Calculated properties

We ran DFT (PBEsol) on PtAg₃ in Pm-3m (+2% uniaxial strain along [001]) and found that its lowest zone-centre optic mode frequency (negative when imaginary) is 113.7 cm⁻¹.

We ran HSEsol on Sn₂CGe in P6₃mc (-3.6% biaxial strain in the (10-10) plane) and found that its lowest zone-centre optic mode frequency (negative when imaginary) is 32.16 cm⁻¹.

We ran PET-OMat-S (machine-learned potential) on Mg₂Be₄Se₃Te₃ in P3m1 and found that its lowest zone-centre optic mode frequency (negative when imaginary) is 26.74 cm⁻¹.

We ran HSE06 hybrid DFT on zinc pyroarsenate (Zn₂As₂O₇) in C2/m (at 15 GPa) and found that its lowest zone-centre optic mode frequency (negative when imaginary) is -116.0 cm⁻¹.

We ran r2SCAN meta-GGA on Ba₃B₂Sn₃O₁₂ in P-62m and found that its lowest zone-centre optic mode frequency (negative when imaginary) is 60.02 cm⁻¹, its average electronic part of the relative permittivity is 3.562, its directionally averaged long-wavelength refractive index is 1.887 and its signed birefringence (nε − nω) is -0.013.

When TaCu₅Al₄ in P4/mmm (on the lattice of TaRu5Al4) is calculated with HSE06 hybrid DFT, the lowest zone-centre optic mode frequency (negative when imaginary) is 68.87 cm⁻¹.

We ran rVV10 on TaReS₃Se in P3m1 and found that its lowest zone-centre optic mode frequency (negative when imaginary) is 21.16 cm⁻¹.

When W₂Al in I4/mmm (on the lattice of V2Al) is calculated with HSEsol+SOC, the lowest zone-centre optic mode frequency (negative when imaginary) is 177.4 cm⁻¹.